Computed values

- Cs2Tm2USe6 (C2/m): r2SCAN+rVV10 U spin moment magnitude (with SOC, without 4f moments) 1.89 μB